HfZrPtP (space group P2$_1$/m, #11) by MACE-MPA-0 (machine-learned potential) => cell volume V 143.4 Å³, number of atoms in the cell 8
VNi$_5$As (space group P4/mmm, #123) by PET-OMat-S (machine-learned potential) => cell volume V 85.67 Å³, number of atoms in the cell 7
Ba$_8$Sr$_{23}$IrO$_{32}$ (space group Pmmm, #47) by PBE0 => cell volume V (Z = 1) 1160 Å³, volume per atom 18.13 Å³
Ni$_4$GeSi$_3$ (space group R3, #146) by DFT (PBEsol) => cell volume V (hexagonal axes) 276.9 Å³, number of formula units Z 3
TiSn$_2$Se$_3$S$_3$ (space group R3, #146) by r2SCAN+D3(BJ) => cell volume V (hexagonal axes) 640.0 Å³, number of formula units Z 3
ordered Cd$_{0.125}$Mg$_{0.875}$ (space group P$\bar{6}$m2, #187) by RPBE => cell volume V 183.7 Å³, number of atoms in the cell 8
CoNi4Cu3 (space group Cmmm) by r2SCAN meta-GGA => cell volume V (16 atoms) 174.4 Å³
CoIr3Sb4Te4 (space group R3) by SevenNet-0 (machine-learned potential) => cell volume V (hexagonal axes) 804.7 Å³, number of atoms in the cell 36, volume per atom 22.35 Å³
Ca2N2S (space group C2/c) by r2SCAN meta-GGA => cell volume V (Z = 4) 348.1 Å³, volume per atom 17.40 Å³
IrCu (space group P$\bar{6}$m2, #187) by DFT (PBE) => cell volume V 27.12 Å³, number of atoms in the cell 2, volume per atom 13.56 Å³
Al32Si15CTe16 (space group P-4) by HSEsol => cell volume V (64 atoms) 1622 Å³
Re$_3$N (space group P$\bar{6}$m2, #187) by r2SCAN meta-GGA => cell volume V 48.86 Å³, number of atoms in the cell 4